DFT results

Formula	Symmetry	Functional	Result
LuThPd2	Amm2, No. 38	DFT-r2SCAN	interband ε2 (3 eV) 9.9; interband ε2 (5 eV) 9.5
Y2IrCu3Ga4	P-4m2, No. 115	DFT-r2SCAN	interband ε2 (3 eV) 9.3; interband ε2 (5 eV) 8.9
Ir2AuB2	I4/mmm, No. 139	DFT-r2SCAN	interband ε2 (3 eV) 15; interband ε2 (5 eV) 8.0
HfZrPd	I4mm, No. 107	DFT-r2SCAN	interband ε2 (3 eV) 16; interband ε2 (5 eV) 13
Sr2Ir3CuGa4	P-4m2	DFT-r2SCAN	interband ε2 (0.5 eV) 65; interband ε2 (0.75 eV) 55; interband ε2 (1 eV) 44; interband ε2 (1.25 eV) 28; interband ε2 (1.5 eV) 24; interband ε2 (2 eV) 17
HfPt5Zn4	P4/mmm, No. 123	DFT-r2SCAN	interband ε2 (3 eV) 8.8; interband ε2 (5 eV) 8.6
SrRhSn4	Cmcm, No. 63	DFT-r2SCAN	interband ε2 (0.5 eV) 98; interband ε2 (0.75 eV) 65; interband ε2 (1 eV) 41; interband ε2 (1.25 eV) 32; interband ε2 (1.5 eV) 29; interband ε2 (2 eV) 20
BaCaSn	P-62m, No. 189	DFT-r2SCAN	interband ε2 (0.5 eV) 3.0; interband ε2 (0.75 eV) 2.7; interband ε2 (1 eV) 4.2; interband ε2 (1.25 eV) 13; interband ε2 (1.5 eV) 17; interband ε2 (2 eV) 20